DFT results

DFT-PBEsol predicts that Sc3Mn2Zn in P4/mmm, tetragonal has a volume of 16.6 Å³ per atom. r2SCAN+rVV10 gives ScTe4 in P4/mcc a bulk modulus of 30 GPa.